Computed values

- tetragonal bismuth oxychloride (P4/nmm): SCAN volume of the unit cell 113.7 Å³, number of atoms in the cell 6
- PbMg(CO3)2 (R-3): DFT-r2SCAN volume of the unit cell (hexagonal axes, 30 atoms) 348.9 Å³
- GaAlP2 (Cm): DFT-PBEsol volume of the unit cell 487.0 Å³, number of formula units Z 6
- AgCd2InS4 (Cm): r²SCAN+rVV10 volume of the unit cell (16 atoms) 394.2 Å³
- Rb7Ag8F24 (Pm-3m): DFT-r2SCAN volume of the unit cell (39 atoms) 644.7 Å³
- Ca2NiRh3 (R-3m): DFT-r2SCAN volume of the unit cell (hexagonal axes) 304.4 Å³, number of atoms in the cell 18
- CoRhAs (Pnma): DFT-r2SCAN volume of the unit cell 155.2 Å³, number of atoms in the cell 12
- RhO2 (I41/amd): MACE-MPA-0 (machine-learned potential) volume of the unit cell (12 atoms) 151.2 Å³, volume per atom 12.60 Å³
- CaFeNiAs2 (I-4m2): PET-OMat-S (machine-learned potential) (remark: not the ground state) volume of the unit cell 168.6 Å³, number of atoms in the cell 10
- AlVO4 (P3121): r²SCAN+D4 volume of the unit cell (Z = 3) 267.7 Å³
- NbRu (P4/mmm): DFT-r2SCAN volume of the unit cell (Z = 1) 31.56 Å³
- TiWO3 (C2/m): r²SCAN+D3(BJ) volume of the unit cell 209.5 Å³, number of atoms in the cell 20
- Ni3Hg2Al2 (I4/mmm): DFT-r2SCAN volume of the unit cell 199.6 Å³, number of atoms in the cell 14
- RbCuTiN2 (P-4m2): PET-OMat-S+D3(BJ) (machine-learned potential) volume of the unit cell 81.88 Å³, number of atoms in the cell 5
- Y2Mn2Ga2B (C2/m): r²SCAN+rVV10 volume of the unit cell (Z = 2) 230.9 Å³
- Cs4BeAs2 (R-3m): PBE0+SOC volume of the unit cell (hexagonal axes, 21 atoms) 915.6 Å³
- KMo2S4 (P-1): DFT-r2SCAN volume of the unit cell 298.9 Å³, number of atoms in the cell 14, volume per atom 21.35 Å³
- Zn5Te4Se (I-4): DFT-r2SCAN volume of the unit cell 546.2 Å³, number of formula units Z 2, volume per atom 27.31 Å³
- BaSrCd4 (F-43m): PET-OMAD-S (machine-learned potential) volume of the unit cell 667.0 Å³, number of formula units Z 4
- GaAlSbAs (R3m): DFT-PBEsol volume of the unit cell (hexagonal axes, 12 atoms) 308.6 Å³, volume per atom 25.72 Å³
- La2PdTe (R-3m): r²SCAN+rVV10 volume of the unit cell (hexagonal axes, 12 atoms) 371.7 Å³
- MgCd2Hg2Se5 (C222_1): DFT-r2SCAN volume of the unit cell 1145 Å³, number of formula units Z 4, volume per atom 28.63 Å³
- NaBaScGe2O7 (P-1): DFT-PBEsol volume of the unit cell 340.1 Å³, number of atoms in the cell 24
- CsRh6Al4Te2 (P4/mmm): DFT-r2SCAN volume of the unit cell (13 atoms) 246.1 Å³
- Ag2In8Ga (C2/m): DFT-r2SCAN volume of the unit cell 539.0 Å³, number of atoms in the cell 22
- normal spinel magnesium aluminate: r²SCAN+rVV10 volume of the unit cell 524.7 Å³, number of formula units Z 8, volume per atom 9.370 Å³
- Rh2SbTe6 (P-31m): DFT-r2SCAN volume of the unit cell (9 atoms) 245.3 Å³
- Hg7SeTe6 (R3m): Stillinger-Weber (force field) volume of the unit cell (hexagonal axes) 1380 Å³, number of atoms in the cell 42
- NaScTe2 (R-3m): DFT-HSE06 volume of the unit cell (hexagonal axes) 346.8 Å³, number of formula units Z 3, volume per atom 28.90 Å³
- gallium(III) selenide (R-3c): DFT (LDA) volume of the unit cell (hexagonal axes) 623.5 Å³, number of atoms in the cell 30
- Ti3SbGa2N2 (P3m1): DFT-HSE06 volume of the unit cell 124.7 Å³, number of atoms in the cell 8
- Zr2PdSb3 (P-4m2): r²SCAN+rVV10 volume of the unit cell (Z = 1) 133.6 Å³, volume per atom 22.26 Å³